Within r2SCAN, N substituting for C at the interface between Ti3SiC2(0001) and 4H-SiC(0001) (3.05·10¹⁴ at./cm²) (remark: the cell has a built-in field; an idealized interface; this method failed its lab check on Si and Ge) is found to have an electron barrier of 0.88 eV and a hole barrier of 1.72 eV.
Ta2Bi2CaO9 (space group Cmc21) was studied in r²SCAN with the gap of HSE06, with independent particles, where its highest principal refractive index at 450 nm equals 2.34.
Within r²SCAN with HSE06 band edges, WIr3 in contact with N-terminated diamond(001) (remark: this method failed its lab check) is found to have an electron barrier of 3.21 eV and a hole barrier of 2.09 eV.
Within r²SCAN+rVV10, amorphous Al2O3–SiO2–K2O–B2O3 (22 mol% Al2O3, 42.5 mol% SiO2, 19.7 mol% K2O, 15.7 mol% B2O3) (remark: a learned potential made the glass) is found to have a mean Born charge (Al) of 2.58 e, a mean Born charge (B) of 2.01 e, a mean Born charge (K) of 1.18 e, a mean Born charge (O) of -1.61 e and a mean Born charge (Si) of 3.00 e.
Within r2SCAN, trirutile Ta2MgO6 (calculated at 300 K) is found to have a median free path (heat carriers) of 22 nm, a median speed (heat carriers) of 3.0 km/s and a median lifetime (heat carriers) of 7.1 ps.
Within r²SCAN+SOC, n-type carriers in beta-HfNBr is found to have a Seebeck coefficient at 900 K (doping 1e+18 per cm³) of -687 μV/K, a Seebeck coefficient at 900 K (doping 1e+19 per cm³) of -489 μV/K, a Seebeck coefficient at 900 K (doping 1e+20 per cm³) of -290 μV/K and a Seebeck coefficient at 900 K (doping 1e+21 per cm³) of -98 μV/K.
Within r²SCAN+rVV10, BiI2Cl (space group C2/m) is found to have an electron effective mass of 0.64 electron masses.
Ba3WO6 (space group C2/m) was studied in r2SCAN, where its elastic constant (C11) equals 170 GPa, its elastic constant (C12) equals 53.1 GPa, its elastic constant (C13) equals 78.8 GPa, its elastic constant (C22) equals 147 GPa, its elastic constant (C23) equals 91.7 GPa and its elastic constant (C33) equals 149 GPa.
Within r²SCAN+rVV10, a cubic AlAs(110)/cubic Tl2PtCl6(110) junction is found to have a work of separation of 0.601 J/m², a shortest distance across of 2.24 Å and an interface dipole of -0.571 eV.
Within HSE06 without dispersion (on r²SCAN+rVV10's structures), Mo2Re3O2N8H5 (space group Cm) (scheme: MBD-FI, parts: layers) is found to have an exfoliation energy in HSE06 without a dispersion term of 81.2 meV/Å².
PdNi3Se8 (space group C2/m) was studied in r²SCAN+rVV10, where its plasma frequency equals 2.85 eV, its rms Fermi velocity equals 4.43 ×10⁵ m/s, its resistivity times mean free path equals 27.5 ×10⁻¹⁶ Ω m², its lowest plasma frequency equals 2.64 eV, its highest plasma frequency equals 3.04 eV and its resistivity times mean free path along best axis equals 24.4 ×10⁻¹⁶ Ω m².
Within r2SCAN, Al2Co4MnSc (space group I41/amd) is found to have a bulk modulus of 149 GPa.
GaBa3Sb (space group C2/m) was studied in r²SCAN+rVV10, where its volume equals 40.8 Å³ per atom.
Within r²SCAN+SOC, n-type carriers in SrHfB2O6 (space group R-3) is found to have a Seebeck coefficient at 300 K (doping 1e+18 per cm³) of -629 μV/K, a Seebeck coefficient at 300 K (doping 1e+19 per cm³) of -433 μV/K, a Seebeck coefficient at 300 K (doping 1e+20 per cm³) of -253 μV/K and a Seebeck coefficient at 300 K (doping 1e+21 per cm³) of -113 μV/K.
Within r²SCAN+SOC, n-type carriers in MoHgO4 (space group C2/c) is found to have a Seebeck coefficient at 900 K (doping 1e+18 per cm³) of -771 μV/K, a Seebeck coefficient at 900 K (doping 1e+19 per cm³) of -573 μV/K, a Seebeck coefficient at 900 K (doping 1e+20 per cm³) of -376 μV/K and a Seebeck coefficient at 900 K (doping 1e+21 per cm³) of -186 μV/K.
YIn2Sc2N5 (space group R-3m) was studied in HLE17, where its calculated band gap equals 1.19 eV.